Calculated properties

crystal	space group	case	functional	remark	result
ErCuSe2	P3m1	-	r2SCANh	4f levels left out	calculated minimum vertical gap between the valence and conduction bands 2.48 eV; calculated energy gap including spin-orbit interaction 1.93 eV
YCo3O6	C2/m	O vacancy, site 8j at 0.23 0.33 0.69	r2SCAN with HSE06 band edges	-	(0/+) level relative to the valence band maximum 1.63 eV; donor ionization energy (0/+) 2.54 eV; acceptor ionization energy (-/0) 3.02 eV; (-/0) level's depth below the conduction band minimum 1.15 eV; (2-/-) level relative to the valence band maximum 3.59 eV; (2-/-) level's depth below the conduction band minimum 0.58 eV